Simulation summary

| formula | space group | case | functional | remark | result | experiment |
|---|---|---|---|---|---|---|
| SnGeSi2O8 | C2 | -1% uniaxial strain along [100] | GGA-PBE | doubtful | harmonic mean of the directional hole effective masses 3.533 m_0 | - |
| In4Ga3AlN8 | P-4 | +3% biaxial strain in the (001) plane | GGA-PBEsol | - | harmonic mean of the directional hole effective masses 0.185 m_0; strain energy per atom 12.38 meV atom⁻¹; average in-plane stress (tensile positive) 4.912 GPa | - |
| elpasolite Cs2NaYBr6 | - | - | LDA | doubtful | harmonic mean of the directional hole effective masses 1.157 m_0 | - |
| GaScAl2B2N6 | Cm | - | GGA-PBEsol | - | harmonic mean of the directional hole effective masses 1.298 m_0 | - |
| ScInN2 | P4/mmm | at 3 GPa | SCAN | doubtful | harmonic mean of the directional hole effective masses 0.511 m_0 | - |
| Na3LiH4 | Pm-3m | - | GGA-PBEsol | - | harmonic mean of the directional hole effective masses 0.961 m_0; Voigt–Reuss–Hill shear modulus 23.50 GPa; isotropic Young's modulus in the Voigt–Reuss–Hill (VRH) scheme 54.51 GPa; ω_max(Γ) of the simulation cell 909.7 cm^-1; Poisson's ratio (Voigt–Reuss–Hill average) 0.160; polycrystalline longitudinal sound velocity 6.602 km s⁻¹ | - |
| antifluorite Rb2S | - | +1.5% uniaxial strain along [001] | PW91 | doubtful | harmonic mean of the directional hole effective masses 2.734 m_0 | - |
| 6H-SiC | P63mc | -1.5% uniaxial strain along [0001] | GGA-PBE | - | harmonic mean of the directional hole effective masses 0.520 m_0 | unstrained SiC (6H, P63mc): hole mass = 1 m_e |
| LiF | Fm-3m | -0.5% biaxial strain in the (111) plane | PBEsol+D3(BJ) | doubtful | harmonic mean of the directional hole effective masses 2.286 m_0 | - |
| SnGeSe2 | Pmn21 | - | GLLB-SC | - | harmonic mean of the directional hole effective masses 0.255 m_0 | - |
| GaAl2P3 | I-4m2 | +0.8% uniaxial strain along [001] | GGA-PBEsol | - | harmonic mean of the directional hole effective masses 0.310 m_0; strain energy per atom 0.340 meV atom⁻¹; σ (uniaxial, tension positive) 0.710 GPa | - |
| B2NP | P-4m2 | -1.5% biaxial strain in the (001) plane, other dimensions held | GGA-PBEsol | - | harmonic mean of the directional hole effective masses 0.282 m_0; strain energy per atom 7.166 meV atom⁻¹; average in-plane stress (tensile positive) -9.176 GPa | - |
| Ba3Al2TiO8 | Cm | - | GGA-PBEsol | doubtful | harmonic mean of the directional hole effective masses 2.983 m_0 | - |
| ScGaAlN3 | I4mm | +3% shear strain between [110] and [001] | LDA | - | harmonic mean of the directional hole effective masses 0.334 m_0 | - |
| CdZn2S3 | P3m1 | - | GGA-PBEsol | - | harmonic mean of the directional hole effective masses 0.383 m_0 | - |
| MgZnO2 | P3m1 | +1% biaxial strain in the (0001) plane | PW91 | - | harmonic mean of the directional hole effective masses 0.865 m_0; strain energy per atom 1.512 meV atom⁻¹; average in-plane stress (tensile positive) 1.749 GPa | - |
| TiSiC2 | R3m | - | GLLB-SC | doubtful | harmonic mean of the directional hole effective masses 1.425 m_0 | - |
| AlBAs2 | P3m1 | - | RPBE | doubtful: the gap is so narrow that the bands may be inverted | harmonic mean of the directional hole effective masses 0.191 m_0 | - |
| KScTe2 | R-3m | - | GGA-PBEsol | - | harmonic mean of the directional hole effective masses 0.263 m_0; Voigt–Reuss–Hill shear modulus 19.88 GPa; isotropic Young's modulus in the Voigt–Reuss–Hill (VRH) scheme 49.68 GPa; c11 62.57 GPa; c12 17.57 GPa | - |
| O3-NaCoO2 | - | +1% biaxial strain in the (0001) plane | r²SCAN | doubtful | harmonic mean of the directional hole effective masses 4.172 m_0 | - |
| Cd2SeSO8 | Amm2 | - | mBJ | - | harmonic mean of the directional hole effective masses 1.957 m_0 | - |
| CdTe | - | +1% biaxial strain in the (001) plane, other dimensions held | GLLB-SC | - | harmonic mean of the directional hole effective masses 0.194 m_0 | unstrained CdTe (zincblende, F-43m): hole mass = 0.66 m_e (77 K) |
| MgCrO4 | I41/amd | - | GGA-PBEsol | - | harmonic mean of the directional hole effective masses 3.548 m_0 | - |
| ZnTe | - | - | WC | - | harmonic mean of the directional hole effective masses 0.180 m_0 | hole mass = 0.65 m_e (zincblende) |